Crystal  Space group  Method  Result
TiFe<sub>3</sub>Si<sub>2</sub>  P-3m1, trigonal  r²SCAN  unit-cell volume (6 atoms) 65.28 Å³; volume per atom 10.88 Å³
KPt<sub>4</sub>Ge  P-6m2, hexagonal  HSE06+D3  unit-cell volume (6 atoms) 107.8 Å³
InGa<sub>3</sub>PAs<sub>3</sub>  P3m1, trigonal  PET-OMat-S (machine-learned potential)  unit-cell volume 196.0 Å³; number of formula units Z 1; volume per atom 24.50 Å³
TiGe3O6  P4/mmm  LDA  unit-cell volume (10 atoms) 105.7 Å³
MgCu<sub>2</sub>Ag  P3, trigonal  r²SCAN  unit-cell volume (80 atoms) 1190 Å³
Ga<sub>4</sub>AlN<sub>3</sub>Sb<sub>2</sub>  R3m, rhombohedral  r²SCAN  unit-cell volume (hexagonal axes) 503.5 Å³; number of atoms in the cell 30
NaZnCO<sub>3</sub>F  P-6m2, hexagonal  r²SCAN  unit-cell volume (Z = 1) 78.27 Å³; volume per atom 11.18 Å³
WFe<sub>2</sub>Be<sub>3</sub>  P6/mmm, hexagonal  PBEsol  unit-cell volume (6 atoms) 59.70 Å³
ordered ZnS<sub>0.5</sub>Te<sub>0.5</sub>  P-4m2, tetragonal  r2SCAN+rVV10  unit-cell volume 94.27 Å³; number of atoms in the cell 4
ordered Ta<sub>0.5</sub>Nb<sub>0.5</sub>N  Amm2, orthorhombic  r²SCAN  unit-cell volume 255.7 Å³; number of atoms in the cell 24
GaAlNSb  Pmc2<sub>1</sub>, orthorhombic  PET-OMat-S (machine-learned potential)  unit-cell volume (Z = 2) 149.1 Å³
Hg<sub>7</sub>S<sub>6</sub>Se  R3m, rhombohedral  Stillinger-Weber (force field)  unit-cell volume (hexagonal axes) 1072 Å³; number of atoms in the cell 42
Hf<sub>2</sub>Cu<sub>2</sub>Be<sub>15</sub>  R-3m, rhombohedral  r²SCAN  unit-cell volume (hexagonal axes) 548.9 Å³; number of formula units Z 3
TiAuIn<sub>2</sub>  P4/mmm, tetragonal  HSE06  unit-cell volume (4 atoms) 76.43 Å³; volume per atom 19.11 Å³
ordered Mg<sub>0.5</sub>Hg<sub>0.5</sub>S  C2/m, monoclinic  PBEsol  unit-cell volume (8 atoms) 172.9 Å³
MgRh<sub>3</sub>Ga<sub>2</sub>  P6/mmm, hexagonal  r²SCAN  unit-cell volume 98.82 Å³; number of formula units Z 1
SrCaNI  P-3m1, trigonal  MACE-MPA-0+D3(BJ) (machine-learned potential)  unit-cell volume (Z = 2) 193.7 Å³
SiGe  Imm2, orthorhombic  PBE  unit-cell volume 264.5 Å³; number of formula units Z 6
LiWO<sub>3</sub>  R-3c, rhombohedral  LDA  unit-cell volume (hexagonal axes, Z = 6) 305.8 Å³; volume per atom 10.19 Å³
Hf<sub>5</sub>MoIr<sub>4</sub>  P4/mmm, tetragonal  MS0  unit-cell volume (Z = 1) 171.0 Å³; volume per atom 17.10 Å³
BaTa<sub>2</sub>Se<sub>4</sub>  Pmm2, orthorhombic  r2SCAN+rVV10  unit-cell volume 345.9 Å³; number of atoms in the cell 14; volume per atom 24.71 Å³
ordered Ga<sub>2</sub>Si<sub>0.75</sub>Ge<sub>0.25</sub>O  C2, monoclinic  PBEsol  unit-cell volume 531.7 Å³; number of atoms in the cell 32; volume per atom 16.62 Å³
NbPtIn  F-43m, cubic  r²SCAN  unit-cell volume 242.8 Å³; number of atoms in the cell 12
TiPd<sub>4</sub>Au<sub>3</sub>  I4/mmm, tetragonal  r²SCAN  unit-cell volume 253.4 Å³; number of formula units Z 2
RuCoIrNiSi<sub>8</sub>  P2/m, monoclinic  PET-OMat-S (machine-learned potential)  unit-cell volume 171.0 Å³; number of atoms in the cell 12
La<sub>2</sub>Ga<sub>3</sub>  Cmcm, orthorhombic  r²SCAN  unit-cell volume (20 atoms) 512.8 Å³; volume per atom 25.64 Å³
VPtTe<sub>4</sub>  P2/m, monoclinic  PBEsol  unit-cell volume 148.5 Å³; number of atoms in the cell 6; volume per atom 24.75 Å³
Ga(IO3)3  P63  r2SCAN+rVV10  unit-cell volume (26 atoms) 369.2 Å³
Ca5Ta4O15  P-3c1  r2SCANh  unit-cell volume 601.9 Å³; number of formula units Z 2; volume per atom 12.54 Å³
InLiO  P4/mmm, tetragonal  LDA  unit-cell volume (Z = 1) 38.02 Å³; volume per atom 12.67 Å³
Ag2Zn2SiO5  P-1  r²SCAN  unit-cell volume 1118 Å³; number of atoms in the cell 80
KLaVO<sub>4</sub>  P4/nmm, tetragonal  r2SCAN+U  unit-cell volume (Z = 2) 194.2 Å³